First-principles data

1. low quartz (silicon(IV) oxide): DFT-r2SCAN unit cell volume (9 atoms) 113.5 Å³
2. In [Im-3m]: PET-OMat-S (machine-learned potential) unit cell volume 55.31 Å³, number of atoms in the cell 2, volume per atom 27.66 Å³